First-principles data

Q: What does HSE06 with spin–orbit coupling give for electrons in perovskite SrHfS3 (space group Pnma)?
A: The S (300 K, doping 1e+18 cm⁻³) is -488 μV K⁻¹, the S (300 K, doping 1e+19 cm⁻³) is -306 μV K⁻¹, the S (300 K, doping 1e+20 cm⁻³) is -169 μV K⁻¹ and the S (300 K, doping 1e+21 cm⁻³) is -45 μV K⁻¹.

Task: estimate the HSE result for scandium orthotantalate (space group C2/c) (-2.4% equibiaxial strain in (001)).
Answer: lowest zone-center optical phonon frequency (negative if imaginary) 127.1 cm⁻¹

Q: What does r2SCAN+U give for CaCrGe2O6 (space group P2_1/c)?
A: The distance to the convex hull is 133 meV per atom and the mass density is 4.59 g/cm^3.

Q: What does r²SCAN give for the (11-20) facet of neodymium aluminum oxide (space group R-3c)?
A: The surface energy per unit area is 1.57 J m-2.

Q: What does r²SCAN give for IrPd2Zn3 (space group P4/mmm)?
A: The Ir 5d PDOS at EF (states/eV/Ir atom) is 0.26, the Pd 4d PDOS at EF (states/eV/Pd atom) is 0.15 and the Zn 3d PDOS at EF (states/eV/Zn atom) is 0.009.

Task: estimate the r²SCAN result for stillwellite-type PrGeBO5 (space group P3_1) (remark: without LO-TO splitting).
Answer: ω_max(Γ) 1106 cm⁻¹

Q: What does r²SCAN give for C18H5F5 (space group P-1)?
A: The bandgap (r2SCAN, SOC not included) is 2.31 eV.

Task: estimate the r²SCAN result for Y2FePt4Si3 (space group P-4m2).
Answer: net spin moment 0.00 μB per atom

Task: estimate the PET-OMat-S+D3(BJ) (machine-learned potential) result for ordered In0.5Ga0.5S (space group R3m) (-1% strain applied along the [0001] axis).
Answer: lowest zone-center optical phonon frequency (negative if imaginary) 24.81 cm⁻¹

Task: estimate the r²SCAN result for La3Si6N11 (space group P4bm).
Answer: elastic tensor component C11 316 GPa, elastic tensor component C12 134 GPa, elastic tensor component C13 75.8 GPa, elastic tensor component C33 275 GPa, elastic tensor component C44 91.6 GPa and elastic tensor component C66 141 GPa

Task: estimate the r²SCAN result for strontium zinc rhenium oxide (Sr2ZnReO6) (space group I4/m).
Answer: average spin moment per Re atom including induced moments 0.99 Bohr magnetons

Task: estimate the r²SCAN result for Sc4Sn2CN (space group P-3m1).
Answer: elastic tensor component C11 214 GPa, elastic tensor component C12 62.6 GPa, elastic tensor component C13 51.4 GPa, elastic tensor component C33 217 GPa, elastic tensor component C44 68.5 GPa and elastic tensor component C14 1.3 GPa